Simulation summary

orthorhombic La₂Ni₃As [Fmmm] by r2SCAN => occupation n_5d per La atom 2.2, occupied La 5d band center relative to the Fermi level -2.43 eV, occupation n_4f per La atom 0.2, occupied La 4f band center relative to the Fermi level -1.64 eV, occupation n_3d per Ni atom 8.9, occupied Ni 3d band center relative to the Fermi level -1.75 eV
triclinic Sr₂Sn(Se₄)(OH)₆·6H₂O [P1̄] by r2SCAN+rVV10 => occupation n_1s per H atom 0.4, H 1s-band center vs. VBM (occupied states) -8.03 eV, occupation n_4p per Se atom 4.2, Se 4p-band center vs. VBM (occupied states) -2.62 eV